Calculated properties

EuBi2 (space group Cmcm, #63)
functional: r2SCAN+rVV10
largest sphere-integrated spin magnetic moment: 6.87 Bohr magnetons